Calculations on Sn-119 Mossbauer data on Ti8Sn2Bi [C2/m] with r2SCAN yield a Sn Mössbauer isomer shift with respect to CaSnO3 or SnO2 of 1.64 mm/s, an electric quadrupole splitting at the tin nucleus of -0.63 mm/s, a Vzz(Sn) of 7.40 ×10²¹ V/m² and a ηQ(Sn) of 0.36.
Calculations on Sn-119 Mossbauer data on V4SnSiC2 [P-6m2] with r2SCAN yield a Sn Mössbauer isomer shift with respect to CaSnO3 or SnO2 of 1.93 mm/s, an electric quadrupole splitting at the tin nucleus of 2.16 mm/s, a Vzz(Sn) of -26.0 ×10²¹ V/m² and a ηQ(Sn) of 0.00.
With r2SCAN, we obtain for Sn-119 Mossbauer data on MgIn2Sn [P4/mmm] a Sn Mössbauer isomer shift with respect to CaSnO3 or SnO2 of 2.62 mm/s, an electric quadrupole splitting at the tin nucleus of -0.97 mm/s, a Vzz(Sn) of 11.7 ×10²¹ V/m² and a ηQ(Sn) of 0.00.
With r2SCAN, we obtain for Sn-119 Mossbauer data on LiPrPtSn [F-43m] a Sn Mössbauer isomer shift with respect to CaSnO3 or SnO2 of 1.65 mm/s and an electric quadrupole splitting at the tin nucleus of 0.00 mm/s.
With r²SCAN+rVV10, we obtain for Sn-119 Mossbauer data on La5SnSb4 [I4/m] a Sn Mössbauer isomer shift with respect to CaSnO3 or SnO2 of 2.11 mm/s, an electric quadrupole splitting at the tin nucleus of -0.40 mm/s, a Vzz(Sn) of 4.81 ×10²¹ V/m² and a ηQ(Sn) of 0.00.
With r²SCAN+rVV10, we obtain for Sn-119 Mossbauer data on Cs2Sn2Se2S [C2/m] a Sn Mössbauer isomer shift with respect to CaSnO3 or SnO2 of 2.99 mm/s, an electric quadrupole splitting at the tin nucleus of 0.68 mm/s, a Vzz(Sn) of -8.17 ×10²¹ V/m² and a ηQ(Sn) of 0.16.
Calculations on Sn-119 Mossbauer data on BiCuSnS4 [Imma] with r2SCAN yield a Sn Mössbauer isomer shift with respect to CaSnO3 or SnO2 of 1.45 mm/s, an electric quadrupole splitting at the tin nucleus of 0.45 mm/s, a Vzz(Sn) of -5.40 ×10²¹ V/m² and a ηQ(Sn) of 0.30.
With r2SCAN, we obtain for Sn-119 Mossbauer data on SrPdSn2 [Cmcm] a Sn Mössbauer isomer shift with respect to CaSnO3 or SnO2 of 2.12 mm/s, an electric quadrupole splitting at the tin nucleus of -0.97 mm/s, a Vzz(Sn) of 11.4 ×10²¹ V/m² and a ηQ(Sn) of 0.37.